Crystal	Symmetry	Functional	Remark	Result
Au2NiY8	C2/m	r2SCAN	-	stiffness coefficient c44 30.8 GPa; stiffness coefficient c55 11.8 GPa; stiffness coefficient c66 34.4 GPa; stiffness coefficient c15 -3.2 GPa; stiffness coefficient c25 2.2 GPa; stiffness coefficient c35 -9.7 GPa
InPt4PdGe	P4/mmm	r2SCAN	-	stiffness coefficient c11 269 GPa; stiffness coefficient c12 185 GPa; stiffness coefficient c13 159 GPa; stiffness coefficient c33 271 GPa; stiffness coefficient c44 72.5 GPa; stiffness coefficient c66 106 GPa
Mo3Lu2O12	C2/c	r2SCAN	-	stiffness coefficient c46 -1.0 GPa
C5H9Al3FN2O12P3	P-1	r²SCAN+rVV10	-	stiffness coefficient c45 0.8 GPa; stiffness coefficient c46 -0.6 GPa; stiffness coefficient c56 4.6 GPa
CsP7	Pbcm	r²SCAN+rVV10	-	stiffness coefficient c11 31.7 GPa; stiffness coefficient c12 5.9 GPa; stiffness coefficient c13 6.2 GPa; stiffness coefficient c22 31.3 GPa; stiffness coefficient c23 6.8 GPa; stiffness coefficient c33 81.1 GPa
CdBa2	I4/mmm	r²SCAN+rVV10	-	stiffness coefficient c11 30.7 GPa; stiffness coefficient c12 10.0 GPa; stiffness coefficient c13 9.3 GPa; stiffness coefficient c33 22.2 GPa; stiffness coefficient c44 7.7 GPa; stiffness coefficient c66 12.8 GPa
IrTiYO6	C2/c	r2SCAN	-	stiffness coefficient c46 19.8 GPa
MoTiSr3O7	Imm2	r²SCAN+U	-	stiffness coefficient c11 329 GPa; stiffness coefficient c12 76.6 GPa; stiffness coefficient c13 84.5 GPa; stiffness coefficient c22 268 GPa; stiffness coefficient c23 91.5 GPa; stiffness coefficient c33 268 GPa
Nb3Ca13Si8O36	P1	r2SCAN	-	stiffness coefficient c24 1.5 GPa; stiffness coefficient c25 1.7 GPa; stiffness coefficient c26 2.4 GPa; stiffness coefficient c34 -3.6 GPa; stiffness coefficient c35 -1.4 GPa; stiffness coefficient c36 1.6 GPa
EuK2GeSe5	P21/c	r²SCAN+rVV10	-	stiffness coefficient c46 -1.1 GPa
Ca2Mg12Al7	P-3	r2SCAN	-	stiffness coefficient c15 2.3 GPa
KMo2O13P3	C2/c	r²SCAN+U	-	stiffness coefficient c46 0.8 GPa
PdBi2SrO6	R3	r2SCAN	elastically unstable	stiffness coefficient c11 104 GPa; stiffness coefficient c12 165 GPa; stiffness coefficient c13 66.2 GPa; stiffness coefficient c33 97.2 GPa; stiffness coefficient c44 14.3 GPa; stiffness coefficient c14 -27.8 GPa
Mn2CoGaN	C2/m	r2SCAN	-	stiffness coefficient c11 232 GPa; stiffness coefficient c12 92.3 GPa; stiffness coefficient c13 73.2 GPa; stiffness coefficient c22 237 GPa; stiffness coefficient c23 83.2 GPa; stiffness coefficient c33 260 GPa
Al3Na4Ge3O12I	P-43n	r2SCAN	-	stiffness coefficient c11 81.7 GPa; stiffness coefficient c12 45.9 GPa; stiffness coefficient c44 31.2 GPa
Sc2Pd2Ga	C2/c	r2SCAN	-	stiffness coefficient c44 32.9 GPa; stiffness coefficient c55 35.5 GPa; stiffness coefficient c66 44.3 GPa; stiffness coefficient c15 -18.7 GPa; stiffness coefficient c25 4.9 GPa; stiffness coefficient c35 2.0 GPa